First-principles data

Calculations on the Sn_Hf–N_i center in monoclinic HfO2 with HSE yield a metastable (4+/3+) charge transition level above the VBM of 0.18 eV, a metastable (4+/3+) charge transition level below the CBM of 5.51 eV, a metastable (−/2−) charge transition level above the VBM of 4.58 eV, a metastable (−/2−) charge transition level below the CBM of 1.10 eV, a metastable (2−/3−) charge transition level above the VBM of 3.08 eV and a metastable (2−/3−) charge transition level below the CBM of 2.60 eV.
Calculations on N on As's site next to Se on As's site in zinc-blende GaAs [F-43m] with r²SCAN (remark: the host may rearrange around N_As–Se_As(-1)) yield a metastable (0/−) charge transition level above the VBM of 1.05 eV.
Calculations on the Sr_Zr–Ti_Zr center in m-ZrO2 with HSE yield a metastable (−/2−) charge transition level above the VBM of 1.22 eV and a metastable (−/2−) charge transition level below the CBM of 3.99 eV.
With r²SCAN, we obtain for the N_O–N_O center in tetragonal GeO2 a metastable (2+/+) charge transition level above the VBM of 0.62 eV and a metastable (+/0) charge transition level above the VBM of 0.13 eV.
With HSE, we obtain for the N_O–Va_O center in A-type La2O3 (remark: N_O–v_O(+6) has rearranged away from the named sites; N_O–v_O(+6) may not be converged; a level of N_O–v_O may be missing) a metastable (6+/5+) charge transition level above the VBM of 1.65 eV and a metastable (6+/5+) charge transition level below the CBM of 3.65 eV.
With HSE, we obtain for a vacancy of Si next to interstitial H in Si2N2O [Cmc21] (remark: the host may rearrange around v_Si–H_i(+1); the host may rearrange around v_Si–H_i(0); v_Si–H_i(0) may not be converged) a metastable (+/0) charge transition level above the VBM of 1.98 eV and a metastable (+/0) charge transition level below the CBM of 4.62 eV.
With r²SCAN, we obtain for the In_Cd–In_Cd center in zinc-blende CdTe [No. 216] a metastable (2+/+) charge transition level above the VBM of 1.16 eV and a metastable (+/0) charge transition level above the VBM of 1.22 eV.
Calculations on the Cu_Zn–Va_O center in zincite (ZnO) with HSE yield a metastable (+/0) charge transition level above the VBM of 2.10 eV, a metastable (+/0) charge transition level below the CBM of 0.43 eV, a metastable (0/−) charge transition level above the VBM of 1.77 eV and a metastable (0/−) charge transition level below the CBM of 0.76 eV.
With r²SCAN, we obtain for the N_O–Cu_i center in α-quartz SiO2 [No. 154] (remark: the host may rearrange around N_O–Cu_i(-2)) a metastable (−/2−) charge transition level above the VBM of 5.35 eV.
Calculations on the C_O–Hf_In center in cubic In2O3 with HSE (remark: C_O–Hf_In(+2) has rearranged away from the named sites) yield a metastable (3+/2+) charge transition level above the VBM of 1.91 eV, a metastable (3+/2+) charge transition level below the CBM of 0.70 eV, a metastable (2+/+) charge transition level above the VBM of 2.59 eV and a metastable (2+/+) charge transition level below the CBM of 0.01 eV.
Calculations on the Ge_Al–N_O center in α-Al2O3 with PBE0 (remark: Ge_Al–N_O(+4) may not be converged) yield a metastable (4+/3+) charge transition level above the VBM of 0.92 eV.
Calculations on the N_O–Va_Mg center in periclase (MgO) with r²SCAN (remark: N_O–v_Mg can rearrange into a lower defect) yield a metastable (+/0) charge transition level above the VBM of 1.62 eV and a metastable (0/−) charge transition level above the VBM of 0.55 eV.
With r²SCAN, we obtain for the Va_C–H_i center in 3C-SiC [No. 216] a metastable (2+/+) charge transition level above the VBM of 0.48 eV.
Calculations on the Ga_Hf–Ta_Hf center in HfZrO4 [No. 7] (an ordered alloy) with HSE (remark: some electrons of Ga_Hf–Ta_Hf(-4) may be the host's own; the host may rearrange around Ga_Hf–Ta_Hf(-4)) yield a metastable (3−/4−) charge transition level above the VBM of 5.27 eV and a metastable (3−/4−) charge transition level below the CBM of 0.31 eV.
With r²SCAN, we obtain for the C_B–Si_B center in c-BN a metastable (2+/+) charge transition level above the VBM of 3.38 eV and a metastable (+/0) charge transition level above the VBM of 2.93 eV.